DFT results

r²SCAN gives interstitial O in Co6Al19 (C2/m) a binding energy of one added O atom of 3.33 eV, a volume that one added O atom takes up of 4.3 Å³ and a change of the cell's net moment with one O atom added of 0.00 μB.